Simulation summary

Crystal  Space group  Functional  Calculated absorption edge offset above Eg [eV]  Energy at which direct absorption first reaches 10 per micrometre [eV]  α at 589 nm (direct transitions only) [per μm]  η_max of an ideal 0.5 μm thick solar cell (direct transitions only) [%]
BaPaPO₂  P4mm  r2SCAN shifted to the HSE06 gap with spin–orbit coupling  0.55  2.53  0.00  13.1
Ca₄AsS₂Cl  I4/mmm  r2SCAN shifted to the HSE06 gap  0.06  2.96  0.00  15.7
AlSe  R3m  r2SCAN+rVV10 shifted to the HSE06 gap  1.21  3.33  0.00  2.4
Na2TlMnCl6  R3  r2SCAN+U+rVV10 shifted to the HSE06 gap  0.24  1.36  7.4  20.3